FeWCl6 (Cm, no. 8)
functional: r2SCAN+U+rVV10
unit-cell volume (Z = 4): 785.9 Å³
volume per atom: 24.56 Å³

YAgTe2 (P-42_1m, no. 113)
functional: PBE
unit-cell volume: 239.7 Å³
number of atoms in the cell: 8

shandite Ni3Pb2S2
functional: PBEsol
unit-cell volume (hexagonal axes): 360.2 Å³
number of atoms in the cell: 21

La6IrCo (R-3, no. 148)
functional: PBEsol
unit-cell volume (hexagonal axes): 775.6 Å³
number of formula units Z: 3

GaAlTe3 (Cc)
functional: LDA
unit-cell volume (20 atoms): 606.3 Å³

Gd5In3 (I4/mcm, no. 140)
functional: r²SCAN
unit-cell volume: 934.1 Å³
number of atoms in the cell: 32

GeMn4O7 (P6_3, no. 173)
functional: PBE+U
unit-cell volume: 290.9 Å³
number of atoms in the cell: 24
volume per atom: 12.12 Å³

WIr3 (Pm-3m, no. 221)
functional: r²SCAN
unit-cell volume (Z = 1): 58.28 Å³

LaBi2O4I (P4/mmm, no. 123)
functional: HSE06
unit-cell volume (Z = 1): 156.1 Å³

InGa2Al3P3As3 (Cm)
functional: PBEsol
unit-cell volume (Z = 2): 535.4 Å³

NaBeAs (F-43m, no. 216)
functional: HSEsol
unit-cell volume: 191.4 Å³
number of formula units Z: 4
volume per atom: 15.95 Å³

Ca6HfSe6S2 (I4/mmm, no. 139)
functional: r²SCAN
unit-cell volume: 795.9 Å³
number of formula units Z: 2
volume per atom: 26.53 Å³

Ti2NbZn3 (P4/mmm, no. 123)
functional: PBEsol
unit-cell volume: 90.29 Å³
number of atoms in the cell: 6

ZnPdCuSn (I-4m2)
functional: LDA
unit-cell volume: 117.1 Å³
number of formula units Z: 2
volume per atom: 14.64 Å³

Ga2AsSeBr (Pmn2_1, no. 31)
functional: rev-vdW-DF2
unit-cell volume (10 atoms): 263.0 Å³
volume per atom: 26.30 Å³

W4Se5Te3 (P3m1, no. 156)
functional: r2SCAN+rVV10
unit-cell volume: 269.1 Å³
number of formula units Z: 1

SnIBr2 (C2/m)
functional: rev-vdW-DF2
unit-cell volume: 678.9 Å³
number of formula units Z: 4

hcp Pt (P63/mmc)
functional: MEAM (force field)
unit-cell volume: 30.10 Å³
number of atoms in the cell: 2

ZrVN2 (P4/mmm)
functional: MACE-MPA-0 (machine-learned potential)
unit-cell volume (4 atoms): 43.03 Å³

AlMo5 (Cmmm)
functional: r2SCAN+SOC
unit-cell volume (12 atoms): 185.6 Å³

Zr2NbB4 (Immm, no. 71)
functional: PET-OMat-S (machine-learned potential)
unit-cell volume: 162.9 Å³
number of formula units Z: 2

Cs2C12Te3 (Pm, no. 6)
functional: r2SCAN+rVV10
unit-cell volume: 361.9 Å³
number of atoms in the cell: 17

W2Pd3Pt3 (C222, no. 21)
functional: PET-OMat-S (machine-learned potential)
unit-cell volume (16 atoms): 244.5 Å³
volume per atom: 15.28 Å³

InB5P6 (Amm2, no. 38)
functional: rev-vdW-DF2
unit-cell volume: 417.3 Å³
number of atoms in the cell: 24